Computed values

formula	method	remark	Schottky barrier Φ_p [eV]
crystalline Mo3TiC4 on amorphous ZrO2 with 7 O/nm² between them	r2SCAN with HSE06 band edges	a learned potential made the glass; doubtful	3.542
a-HfO2 with a crystalline AuMo overlayer, with 2 O/nm² at the interface	r2SCAN with HSE06 band edges	a learned potential made the glass; doubtful	3.331